Calculated properties

1. Na3CoH6 (Pnma, No. 62): r2SCAN shortest Co–H distance 1.52 Å, shortest Na–H distance 2.12 Å
2. Tl3YbSe3 (P21/m, No. 11): r2SCAN+rVV10 density of electronic states at εF 0.41 per eV per atom